Computed values

hexagonal Ca1 Hg2 [P6/mmm] by r2SCAN meta-GGA → cell volume V 75.66 Å³, number of formula units Z 1
monoclinic As3 Sb5 Se12 [Pm] by r²SCAN+D3(BJ) → cell volume V (20 atoms) 533.5 Å³
monoclinic Li1 Sb1 Se2 [Cm] by r2SCAN meta-GGA → cell volume V (8 atoms) 195.4 Å³
tetragonal As2 Ga1 In1 [P-4m2] by r²SCAN+rVV10 → cell volume V 201.8 Å³, number of formula units Z 2
Hf2Zr2TiN5 [I4mm] by DFT-LDA → cell volume V 220.0 Å³, number of formula units Z 2
orthorhombic Cs1 P2 S6 Tl1 [Imm2] by DFT (PBEsol) → cell volume V 535.2 Å³, number of formula units Z 2
trigonal Al1 Ga1 N1 Sb1 [P3m1] by MACE-MPA-0 (machine-learned potential) → cell volume V 145.2 Å³, number of formula units Z 2
cubic Rb3 Ta1 Te4 [I-43m] by r2SCAN meta-GGA → cell volume V 698.4 Å³, number of atoms in the cell 16